RbTe3 (Cmcm)
functional: r²SCAN+rVV10
unit-cell volume (Z = 4): 605.3 Å³

mercury cadmium beryllium selenide (HgCdBe3Se5) (C2221)
functional: r²SCAN+rVV10
unit-cell volume: 842.4 Å³
number of atoms in the cell: 40
volume per atom: 21.06 Å³

ordered Sc0.125In0.125Ga0.25Al0.5N (I4mm)
functional: PBE
unit-cell volume (32 atoms): 317.4 Å³

CaRuBN (P4/nmm)
functional: PET-OMAD-S (machine-learned potential)
unit-cell volume (Z = 2): 101.3 Å³

La2Zn2Sn intermetallic (Immm)
functional: PBEsol
unit-cell volume: 244.7 Å³
number of formula units Z: 2
volume per atom: 24.47 Å³

tantalum nickel silicide (TaNiSi) (F-43m)
functional: r2SCAN
unit-cell volume: 178.4 Å³
number of formula units Z: 4

lanthanum gallium phosphide (La4Ga2P) (C2/m)
functional: r2SCAN
unit-cell volume: 422.5 Å³
number of formula units Z: 2

MnRh2Al4 intermetallic (R-3m)
functional: r2SCAN
unit-cell volume (hexagonal axes): 309.8 Å³
number of formula units Z: 3

rocksalt ZnO (Fm-3m)
functional: PBE
unit-cell volume: 80.93 Å³
number of atoms in the cell: 8

Rb3Bi3Te2SSe3 (Cm)
functional: PET-OMat-S (machine-learned potential)
unit-cell volume: 834.9 Å³
number of atoms in the cell: 24

KReClF5 (I4mm)
functional: r2SCAN
unit-cell volume (Z = 2): 398.2 Å³

CoCu intermetallic (P-6m2)
functional: PBE
unit-cell volume (Z = 1): 22.84 Å³

Ti2CrRu intermetallic (Fm-3m)
functional: r2SCAN
unit-cell volume (Z = 4): 234.2 Å³

cesium magnesium bromide (Cs3MgBr6) (Cmc21)
functional: r²SCAN+rVV10
unit-cell volume (40 atoms): 1744 Å³
volume per atom: 43.59 Å³

Cs4STe (R-3m)
functional: r2SCAN
unit-cell volume (hexagonal axes): 945.1 Å³
number of formula units Z: 3

chalcopyrite CuBSe2 (I-42d)
functional: r2SCAN
unit-cell volume: 270.4 Å³
number of formula units Z: 4